Computed values

- ordered GaSb₀.₂₅P₀.₇₅ (space group P-43m, cubic): r2SCAN cell volume V (8 atoms) 177.6 Å³
- Bi₂InS₄Cl (space group C2/m, monoclinic): PBEsol cell volume V 363.0 Å³, number of formula units Z 2